When GeSi3O8 (Pmmm) is calculated with DFT (PBEsol), the computed smallest direct gap is 3.903 eV.
When LuF₃ (P6₃/mmc) (on the lattice of NpF3) is calculated with PBEsol+SOC, the computed smallest direct gap is 6.317 eV.
When the (010) surface of Cd3Se2Te (Imm2) (19.8 Å film) is calculated with vdW-DF-cx, the computed smallest direct gap is 0.739 eV.
When B₇N₂P₄As (R3m) is calculated with DFT (PBEsol), the computed smallest direct gap is 0.503 eV.
We ran hybrid DFT (HSE06) on Ga₃Al₂N₄P (Cm) (+2% biaxial strain in the (010) plane, other dimensions held) and found that its computed smallest direct gap is 1.014 eV, its E(ε) − E(0) is 12.34 meV/atom and its mean in-plane normal stress in the tension-positive convention is 7.671 GPa.
When ordered Sn₀.₅Ge₀.₅O₂ (Cmmm) is calculated with DFT (PBEsol), the computed smallest direct gap is 0.929 eV.
We ran DFT (r2SCAN) on ordered W₀.₅Mo₀.₅Te₂ (R3m) and found that its computed smallest direct gap is 1.009 eV.
When YScAlN₃ (P3m1) (+2.4% uniaxial strain along [1-100]) is calculated with hybrid DFT (HSE06), the computed smallest direct gap is 2.627 eV.
When hexagonal WSi₂ (+1.6% uniaxial strain along [1-100], other dimensions held) is calculated with hybrid DFT (HSE06), the computed smallest direct gap is 1.087 eV.
We ran DFT (PBEsol) on tetragonal AgGaS₂ (+3% uniaxial strain along [100]) and found that its computed smallest direct gap is 0.949 eV. In the lab, unstrained AgGaS2 (I-42d) shows a band gap of 2.73 eV.
When Ca4Mg4Si3Ge (I4mm) is calculated with mBJ, the computed smallest direct gap is 0.331 eV.
We ran hybrid DFT (HSE06) on CdSc₂SnO₆ (R3) (+0.5% uniaxial strain along [0001]) and found that its computed smallest direct gap is 4.281 eV and its 50th-percentile optical transition energy is 9.433 eV.